DFT results

PBEsol predicts that gold indium copper antimonide (AuIn2Cu2Sb) (R-3m) has a lowest zone-center optical phonon frequency (negative if imaginary) of 62.98 cm^-1.

PBEsol predicts that rubidium lanthanum sulfide (RbLaS2) (R3m) has a lowest zone-center optical phonon frequency (negative if imaginary) of 61.31 cm^-1, a lattice thermal conductivity (κ_xx + κ_yy + κ_zz)/3 at room temperature of 2.715 W/(m K), a lattice thermal conductivity perpendicular to the c axis at room temperature of 3.382 W/(m K), a c-axis lattice thermal conductivity at room temperature of 1.382 W/(m K) and a mean κ_lat of the monoisotopic crystal at room temperature of 2.729 W/(m K).

PBEsol gives Sn2Ge5Si (P3m1) (uniaxial [0001] strain of +3%, laterally clamped) a lowest zone-center optical phonon frequency (negative if imaginary) of 41.47 cm^-1.

HSE06 predicts that Zn2STe (P3m1) (+1.2% biaxial strain in the (11-20) plane) has a lowest zone-center optical phonon frequency (negative if imaginary) of 30.14 cm^-1.

r2SCAN+rVV10 predicts that CoFBr (P21/m) (using the CoFCl cell parameters) has a lowest zone-center optical phonon frequency (negative if imaginary) of 81.08 cm^-1.

HISS gives Ni2B (I4/mcm) (+1.2% uniaxial strain along [001]) a lowest zone-center optical phonon frequency (negative if imaginary) of 136.8 cm^-1.

PBEsol gives Zn3BeS2Se2 (Amm2) a lowest zone-center optical phonon frequency (negative if imaginary) of 59.97 cm^-1, an orientationally averaged electronic relative permittivity ε_r,∞ of 6.454 and a directionally averaged long-wavelength refractive index of 2.541.

MACE-MPA-0 (machine-learned potential) predicts that magnesium zinc copper oxide (Mg2ZnCu2O5) (Imm2) has a lowest zone-center optical phonon frequency (negative if imaginary) of 62.75 cm^-1.

PBEsol gives the Ni-Al compound NiAl (Pmmn) a lowest zone-center optical phonon frequency (negative if imaginary) of 107.1 cm^-1.

HSE06 predicts that ZrNi3B (Pm-3m) has a lowest zone-center optical phonon frequency (negative if imaginary) of -74.23 cm^-1.

r2SCAN predicts that B3Al2As4Sb (R3m) has a lowest zone-center optical phonon frequency (negative if imaginary) of 58.33 cm^-1.

PBEsol gives Zn3HfTi2N6 (C2/m) a lowest zone-center optical phonon frequency (negative if imaginary) of -102.6 cm^-1.

PET-MAD-S 1.6 (machine-learned potential) gives Sr3SSe2 (P-3m1) (-0.5% [1-100] uniaxial strain) a lowest zone-center optical phonon frequency (negative if imaginary) of 78.50 cm^-1.

r2SCAN predicts that tin lead silicide (Sn2PbSi) (I-42d) (+2% [110] uniaxial strain) has a lowest zone-center optical phonon frequency (negative if imaginary) of 34.94 cm^-1.

PBEsol gives Ba2Au4ZnGaIn2 (C222) (-1% biaxial strain in the (001) plane) a lowest zone-center optical phonon frequency (negative if imaginary) of 20.26 cm^-1.

PBEsol predicts that ZrKCs2OH5 (I4mm) (-0.5% [100] uniaxial strain) has a lowest zone-center optical phonon frequency (negative if imaginary) of -114.8 cm^-1, an orientationally averaged electronic relative permittivity ε_r,∞ of 3.342 and a directionally averaged long-wavelength refractive index of 1.828.